Task: estimate the r²SCAN result for the (100) surface of MnGaGe (P4/nmm).
Answer: surface energy 1.0 J/m2